{"formula": "Cs2NaCeI6", "sg": "Fm-3m", "xc": "r2SCAN+U", "density [g cm⁻³]": 4.08, "decomposition energy (negative if stable) [meV per atom]": 9}
{"formula": "Ba2Ca2Bi2O", "sg": "I4/mmm", "xc": "r2SCAN+rVV10", "density [g cm⁻³]": 6.04, "decomposition energy (negative if stable) [meV per atom]": -37, "cohesive energy [eV atom⁻¹]": 4.21}
{"formula": "Rb3Mo2I3Br6", "sg": "Cm", "xc": "r2SCAN+rVV10", "density [g cm⁻³]": 4.50, "decomposition energy (negative if stable) [meV per atom]": 37, "cohesive energy [eV atom⁻¹]": 3.16}
{"formula": "Cs2Cu3ZrF12", "sg": "R-3m", "xc": "r2SCAN", "density [g cm⁻³]": 4.26, "decomposition energy (negative if stable) [meV per atom]": 1, "cohesive energy [eV atom⁻¹]": 4.39}
{"formula": "Zr6FeTe2", "sg": "P-62m", "xc": "r2SCAN", "density [g cm⁻³]": 7.42, "decomposition energy (negative if stable) [meV per atom]": -7, "cohesive energy [eV atom⁻¹]": 5.36, "Fermi-level density of states [per eV per atom]": 0.58}
{"formula": "SrLuScO4", "sg": "Cmc21", "xc": "r2SCAN", "density [g cm⁻³]": 6.62, "decomposition energy (negative if stable) [meV per atom]": 39, "cohesive energy [eV atom⁻¹]": 6.68}
{"formula": "Ta2BBr2", "sg": "P-3m1", "xc": "r2SCAN+rVV10", "density [g cm⁻³]": 9.41, "decomposition energy (negative if stable) [meV per atom]": 57, "cohesive energy [eV atom⁻¹]": 6.08, "Fermi-level density of states [per eV per atom]": 0.19}
{"formula": "RbAlH4", "sg": "I41/amd", "xc": "r2SCAN", "density [g cm⁻³]": 1.93, "decomposition energy (negative if stable) [meV per atom]": 6, "cohesive energy [eV atom⁻¹]": 2.56}
{"formula": "TlCu3S2", "sg": "P-3m1", "xc": "r2SCAN+rVV10", "density [g cm⁻³]": 5.77, "decomposition energy (negative if stable) [meV per atom]": 56, "cohesive energy [eV atom⁻¹]": 3.72}
{"formula": "Mg3Ir2H5", "sg": "Cm", "xc": "r2SCAN", "density [g cm⁻³]": 7.68, "decomposition energy (negative if stable) [meV per atom]": -14, "cohesive energy [eV atom⁻¹]": 3.54, "Fermi-level density of states [per eV per atom]": 0.15}
{"formula": "MgSe", "sg": "P42/mnm", "experimental value": "MgSe (cubic): density = 4.2 g/cm³; MgSe (phase not stated): cohesive energy = 662 kJ/mol (heats of formation)", "xc": "r2SCAN+rVV10", "density [g cm⁻³]": 3.17, "decomposition energy (negative if stable) [meV per atom]": 49, "cohesive energy [eV atom⁻¹]": 3.68}
{"formula": "KInO2", "sg": "I-42d", "xc": "r2SCAN", "density [g cm⁻³]": 4.32, "decomposition energy (negative if stable) [meV per atom]": 107, "cohesive energy [eV atom⁻¹]": 3.94}
{"formula": "Li2ZnTiO4", "sg": "C222_1", "xc": "r2SCAN", "density [g cm⁻³]": 3.42, "decomposition energy (negative if stable) [meV per atom]": 43, "cohesive energy [eV atom⁻¹]": 5.10}
{"formula": "ThPd2Ge2", "sg": "I4/mmm", "xc": "r2SCAN", "density [g cm⁻³]": 10.35, "decomposition energy (negative if stable) [meV per atom]": -49, "cohesive energy [eV atom⁻¹]": 5.22, "Fermi-level density of states [per eV per atom]": 0.42}
{"formula": "Li2CaCrO4", "sg": "I-42m", "xc": "r2SCAN+U", "density [g cm⁻³]": 3.27, "decomposition energy (negative if stable) [meV per atom]": 40}
{"formula": "MoBr2F", "sg": "C2/m", "xc": "r2SCAN+rVV10", "density [g cm⁻³]": 4.94, "decomposition energy (negative if stable) [meV per atom]": -2, "cohesive energy [eV atom⁻¹]": 3.84}